First-principles data

| Compound | Space group | Functional | Result |
|---|---|---|---|
| BaCaTi2O6 | Fm-3m | r2SCAN | unit cell volume 484.8 Å³; number of formula units Z 4; volume per atom 12.12 Å³ |
| PbEu2SnTe4 | P4/mmm | r2SCAN | cell volume V 278.1 Å³; number of atoms in the cell 8 |